DFT results

1. MgGeTe₂ in R3̄m, tellurium-on-germanium antisite defect, growth conditions giving the lowest defect formation energy: r2SCAN+rVV10 with HSE06 band edges (remark: further charges may be stable) formation energy in the +2 charge state with the Fermi level at the valence band maximum 0.83 eV, formation energy in the +1 charge state with the Fermi level at the valence band maximum 0.99 eV, formation energy in the 0 charge state with the Fermi level at the valence band maximum 1.16 eV
2. CuNbS₃ in Pnma, magnesium substitutional on copper, growth conditions giving the lowest defect formation energy: r2SCAN with HSE06 band edges formation energy in the +1 charge state with the Fermi level at the valence band maximum 0.33 eV, formation energy in the 0 charge state with the Fermi level at the valence band maximum 1.28 eV
3. RuAsP in Pmn2₁, arsenic vacancy, growth conditions giving the lowest defect formation energy: r2SCAN with HSE06 band edges formation energy in the -1 charge state with the Fermi level at the valence band maximum 3.41 eV
4. Ba₂CaBi₂ in Cmc2₁, potassium substitutional on barium, Wyckoff position 4a at (0, 0.04, 0), chemical potentials most favourable to the defect: r2SCAN+rVV10 with HSE06 band edges formation energy in the 0 charge state with the Fermi level at the valence band maximum 1.33 eV, formation energy in the -1 charge state with the Fermi level at the valence band maximum 1.37 eV
5. Li₄WO₅ in P1̄, vanadium substitutional on lithium, 2i, frac. coords. 0.07 0.19 0.7, growth conditions minimizing the defect's E_form: r2SCAN with HSE06 band edges (remark: further charges may be stable) formation energy in the -2 charge state with the Fermi level at the valence band maximum 9.65 eV, formation energy in the -3 charge state with the Fermi level at the valence band maximum 14.48 eV, formation energy in the -4 charge state with the Fermi level at the valence band maximum 20.06 eV
6. MgGeN2 in I-42d, Li on Mg's site, in equilibrium with the phases into which the crystal would decompose: r2SCAN with HSE06 band edges (remark: further charges may be stable) formation energy in the 0 charge state with the Fermi level at the valence band maximum 2.46 eV, formation energy in the -1 charge state with the Fermi level at the valence band maximum 3.49 eV
7. K₂MgH₄ in I4/mmm, manganese substitutional on magnesium, assuming phase equilibrium with the bulk decomposition products: r2SCAN with HSE06 band edges formation energy in the +3 charge state with the Fermi level at the valence band maximum -2.68 eV, formation energy in the +2 charge state with the Fermi level at the valence band maximum -1.60 eV, formation energy in the -1 charge state with the Fermi level at the valence band maximum 5.30 eV, formation energy in the -2 charge state with the Fermi level at the valence band maximum 10.60 eV
8. CuNbO₃ in C2/m, interstitial hydrogen, growth conditions giving the lowest defect formation energy: r2SCAN with HSE06 band edges formation energy in the +1 charge state with the Fermi level at the valence band maximum -0.51 eV, formation energy in the 0 charge state with the Fermi level at the valence band maximum 1.22 eV, formation energy in the -1 charge state with the Fermi level at the valence band maximum 3.48 eV
9. AgZn₃InS₅ in P1, lithium substitutional on zinc, Wyckoff position 1a at (0.5, 0.34, 0.01), chemical potentials most favourable to the defect: r2SCAN with HSE06 band edges (remark: further charges may be stable) formation energy in the +1 charge state with the Fermi level at the valence band maximum 1.51 eV, formation energy in the 0 charge state with the Fermi level at the valence band maximum 1.00 eV, formation energy in the -1 charge state with the Fermi level at the valence band maximum 1.26 eV
10. YAlF₆ in Fm3̄m, aluminum-on-yttrium antisite defect, growth conditions giving the lowest defect formation energy: r2SCAN with HSE06 band edges (remark: further charges may be stable) formation energy in the +1 charge state with the Fermi level at the valence band maximum -1.47 eV, formation energy in the 0 charge state with the Fermi level at the valence band maximum 1.28 eV
11. Bi₆ZnO₇(PO₄)₂ in C2, erbium substitutional on bismuth, Wyckoff position 4c at (0.03, 0.54, 0.74), growth conditions giving the defect its lowest formation energy: r2SCAN with HSE06 band edges formation energy in the +2 charge state with the Fermi level at the valence band maximum -0.17 eV, formation energy in the +1 charge state with the Fermi level at the valence band maximum -0.07 eV, formation energy in the 0 charge state with the Fermi level at the valence band maximum 0.66 eV
12. Ba₂Hf₃O₈ in C2/m, hafnium vacancy, Wyck. 4h, x/a = 0, y/b = 0.26, z/c = 0.5, allowed chemical potentials that minimize the defect's E_f: r2SCAN with HSE06 band edges (remark: further charges may be stable) formation energy in the -2 charge state with the Fermi level at the valence band maximum 9.27 eV, formation energy in the -3 charge state with the Fermi level at the valence band maximum 11.23 eV, formation energy in the -4 charge state with the Fermi level at the valence band maximum 13.63 eV
13. La₄Bi₂S₉ in Pnma, lanthanum vacancy, Wyckoff position 4c at (0.32, 0.25, 0.27), growth conditions giving the defect its lowest formation energy: r2SCAN+rVV10 with HSE06 band edges (remark: further charges may be stable) formation energy in the +3 charge state with the Fermi level at the valence band maximum 1.12 eV, formation energy in the +1 charge state with the Fermi level at the valence band maximum 1.94 eV, formation energy in the -1 charge state with the Fermi level at the valence band maximum 3.25 eV, formation energy in the -3 charge state with the Fermi level at the valence band maximum 4.69 eV
14. C4H12CaO10 in P-1, Cl on O's site, site 2i at 0.3 0.14 0.4, in equilibrium with the phases into which the crystal would decompose: r2SCAN+rVV10 with HSE06 band edges formation energy in the +1 charge state with the Fermi level at the valence band maximum -1.40 eV, formation energy in the -1 charge state with the Fermi level at the valence band maximum 4.93 eV
15. zinc-blende BeS in F-43m, interstitial Cu, in the growth that favours it most: r2SCAN with HSE06 band edges (remark: further charges may be stable) formation energy in the +1 charge state with the Fermi level at the valence band maximum 0.47 eV, formation energy in the -1 charge state with the Fermi level at the valence band maximum 8.16 eV
16. paralaurionite (lead hydroxide chloride), sulfur substitutional on oxygen, growth conditions giving the lowest defect formation energy: r2SCAN+rVV10 with HSE06 band edges formation energy in the +2 charge state with the Fermi level at the valence band maximum 0.55 eV, formation energy in the +1 charge state with the Fermi level at the valence band maximum 0.93 eV, formation energy in the 0 charge state with the Fermi level at the valence band maximum 1.81 eV, formation energy in the -1 charge state with the Fermi level at the valence band maximum 5.81 eV, formation energy in the -2 charge state with the Fermi level at the valence band maximum 8.58 eV